Simulation summary

At the DFT (PBEsol) level, hexagonal WGeSi in P-62m shows a calculated band gap Eg of 0.00 eV.